DFT results

1. Zr3CrO (space group Cmcm): PET-OMat-S (machine-learned potential) unit-cell volume (20 atoms) 356.2 Å³, volume per atom 17.81 Å³
2. Al3GaPSb3 (space group Amm2, #38): HSE06 unit cell volume 431.1 Å³, number of atoms in the cell 16
3. RbIn2SbO6 (space group C2/m): r2SCAN volume of the conventional unit cell (20 atoms) 364.6 Å³
4. La2AsS (space group P4/mmm, #123): r2SCAN unit-cell volume (Z = 1) 110.7 Å³, volume per atom 27.68 Å³
5. Li2AgIn (space group F-43m, #216): r2SCAN unit cell volume 280.2 Å³, number of formula units Z 4, volume per atom 17.51 Å³
6. SnIrO4 (space group Cmmm, #65): r2SCAN cell volume V (Z = 2) 137.6 Å³
7. Mn2Be3Ge (space group P6_3/mmc, #194): r2SCAN cell volume (Z = 2) 126.7 Å³
8. D023 ZrAl3 (space group I4/mmm, #139): PBEsol cell volume 273.1 Å³, number of atoms in the cell 16, volume per atom 17.07 Å³